Computed values

[r2SCAN+rVV10] NOCl [P21/c]: energy above hull = 121 meV/atom, cohesive energy = 3.06 eV/atom, density = 1.98 g/cm³
[r²SCAN] Mg2AlO2(BO3) [Pbam]: energy above hull = 3 meV/atom, cohesive energy = 6.07 eV/atom, density = 3.44 g/cm³
[r2SCAN+U+rVV10] FeNpBr6 [P-31m]: energy above hull = 0.0 meV/atom, density = 5.06 g/cm³, formation energy with spin-orbit coupling = -1.312 eV/atom
[r2SCAN+rVV10] Cs2Se5 [C2/m]: energy above hull = 10 meV/atom, cohesive energy = 2.89 eV/atom, density = 4.68 g/cm³
[r²SCAN] SmMo2SbO9 [C2/c] (remark: 4f levels left out): energy above hull = 0.0 meV/atom, density = 4.81 g/cm³, formation energy with spin-orbit coupling = -2.379 eV/atom
[r2SCAN+rVV10] BiInSn2S5 [Cmc21]: energy above hull = 62 meV/atom, cohesive energy = 3.57 eV/atom, density = 5.34 g/cm³, formation energy with spin-orbit coupling = -0.474 eV/atom
[r2SCAN+rVV10] RbBiZnS3 [P21/m]: energy above hull = 37 meV/atom, cohesive energy = 3.29 eV/atom, density = 4.50 g/cm³, formation energy with spin-orbit coupling = -0.855 eV/atom
[r2SCAN+rVV10] CsTlPuSe3 [P21/m]: energy above hull = 26 meV/atom, cohesive energy = 3.82 eV/atom, density = 6.89 g/cm³
[r²SCAN] Rb2KYF6 [Fm-3m]: energy above hull = 37 meV/atom, cohesive energy = 4.72 eV/atom, density = 3.39 g/cm³
[r2SCAN+rVV10] Cs4PoSe [P4/mmm]: energy above hull = 32 meV/atom, cohesive energy = 2.57 eV/atom, density = 4.15 g/cm³, formation energy with spin-orbit coupling = -1.166 eV/atom
[r²SCAN] Li4SBr2 [P4122]: energy above hull = 57 meV/atom, cohesive energy = 3.29 eV/atom, density = 2.39 g/cm³
[r²SCAN] AgZr2F11 [Ibam]: energy above hull = 100 meV/atom, cohesive energy = 4.83 eV/atom, density = 3.99 g/cm³